DFT results

[r2SCAN+rVV10] AlSiCN (P3m1), (10-11) surface (remark: may be polar): surface energy = 3.48 J/m²
[BEEF-vdW] NbRuP (niobium ruthenium phosphide) (Pnma), (001) surface, 3.6 Å thick layer (remark: doubtful: it includes the strain energy of another functional's geometry): surface energy = 2.46 J/m²